First-principles data

Compound & Space group & Method & Remark & Net moment per formula unit [μB] \\
\hline
tetragonal Cr$_{2}$MgO$_{4}$ & I4$_{1}$/amd, no. 141 & mBJ & - & 0.00 \\
Cu2CdSiO4 & I-42m & r2SCAN meta-GGA & - & 0.00 \\
orthorhombic RhTaGe & Pnma, no. 62 & r2SCAN meta-GGA & - & 0.00 \\
cubic double perovskite FeCoLa$_{2}$O$_{6}$ & - & GGA-PBE & other calculations of this phase find no net moment & 5.0 \\
trigonal Mo$_{3}$WGa$_{3}$Se$_{11}$ & P321, no. 150 & r2SCAN+rVV10 & - & 0.00 \\
triclinic FeHfB$_{2}$O$_{6}$ & P$\bar{1}$, no. 2 & r2SCAN+U & the magnetic order is undecided & 0.00 \\
Ca4Mn9O17 & C2 & PBE+U & another spin order may be lower & 36.99 \\
Li4Ce3YSe8 & R-3m & r2SCAN meta-GGA & - & 3.00 \\